1. NbMoSi4 (space group P4/mmm): r2SCAN conventional cell volume (6 atoms) 83.83 Å³, volume per atom 13.97 Å³
2. Nb1 O10 V1 W2 (space group #5): r2SCAN conventional cell volume 335.7 Å³, number of atoms in the cell 28
3. Cd1 Hg2 Mg2 Te5 (space group #21): r2SCAN conventional cell volume 1390 Å³, number of formula units Z 4
4. Mn2 O6 Pb1 (space group #162): SevenNet-l3i5 (machine-learned potential) (remark: not the ground state) conventional cell volume 102.9 Å³, number of atoms in the cell 9